| Crystal | Space group | System | Functional | Result |
|---|---|---|---|---|
| monoclinic As4 Fe2 Hf1 Pd2 Zr2 | Pm, No. 6 | - | DFT-r2SCAN | distance to the convex hull 53 meV/atom; atomisation energy per atom 5.01 eV per atom; Fermi-level density of states 0.17 per eV per atom; unrenormalized Sommerfeld coefficient γ0 4.4 mJ/(mol K²); crystal density 8.50 g/cc; ΔHf (incl. SOC) -0.762 eV per atom |
| monoclinic Co1 La2 Y2 | C2/m, No. 12 | - | DFT-r2SCAN | distance to the convex hull 75 meV/atom; atomisation energy per atom 4.14 eV per atom; Fermi-level density of states 1.16 per eV per atom; unrenormalized Sommerfeld coefficient γ0 13.70 mJ/(mol K²); crystal density 5.53 g/cc |
| tetragonal Ag1 Co6 Ni1 | P4/mmm, No. 123 | at a pressure of 6 GPa | PBEsol+DMFT | electronic specific heat coefficient 200.00 mJ/(mol K²) |
| orthorhombic Al10 Gd1 Ru2 | Cmcm, No. 63 | - | DFT-r2SCAN | distance to the convex hull 0.0 meV/atom; atomisation energy per atom 4.60 eV per atom; Fermi-level density of states 0.23 per eV per atom; unrenormalized Sommerfeld coefficient γ0 7.2 mJ/(mol K²); crystal density 4.98 g/cc |
| La3Cu2Zn2Si4 | Immm | - | DFT-r2SCAN | distance to the convex hull 25 meV/atom; atomisation energy per atom 4.39 eV per atom; Fermi-level density of states 0.38 per eV per atom; unrenormalized Sommerfeld coefficient γ0 10.0 mJ/(mol K²); crystal density 5.94 g/cc |
| rhombohedral H6 Pd1 Pt1 | R-3, No. 148 | - | PBEsol+DMFT | electronic specific heat coefficient 2.360 mJ/(mol K²) |
| MAX-phase Mo2GaC | - | - | PBEsol+DMFT | electronic specific heat coefficient 5.848 mJ/(mol K²) |
| NbPt2Se4Te2 | C2/m | - | PBEsol+DMFT | electronic specific heat coefficient 32.391 mJ/(mol K²) |
| orthorhombic Ag1 Ga1 Zn14 | Amm2, No. 38 | - | DFT-r2SCAN | distance to the convex hull 33 meV/atom; atomisation energy per atom 1.62 eV per atom; Fermi-level density of states 0.21 per eV per atom; unrenormalized Sommerfeld coefficient γ0 8.0 mJ/(mol K²); crystal density 7.59 g/cc |
| monoclinic ordered Pt2Sn0.5Ge0.5 | C2/c, No. 15 | - | DFT-r2SCAN | distance to the convex hull 89 meV/atom; atomisation energy per atom 5.34 eV per atom; Fermi-level density of states 0.19 per eV per atom; unrenormalized Sommerfeld coefficient γ0 1.32 mJ/(mol K²); crystal density 15.32 g/cc; ΔHf (incl. SOC) -0.316 eV per atom |
| monoclinic B3 Li5 Na4 O9 | C2/c, No. 15 | - | DFT-r2SCAN | CV at 50 K 46 J/(mol K); CV at 100 K 143 J/(mol K); CV at 200 K 277 J/(mol K); CV at 298 K 355 J/(mol K); CV at 600 K 458 J/(mol K); CV at 1000 K 496 J/(mol K) |
| SrRuGe3 | P63/mmc | - | DFT-r2SCAN | distance to the convex hull 59 meV/atom; atomisation energy per atom 4.37 eV per atom; Fermi-level density of states 0.17 per eV per atom; unrenormalized Sommerfeld coefficient γ0 1.95 mJ/(mol K²); crystal density 6.96 g/cc |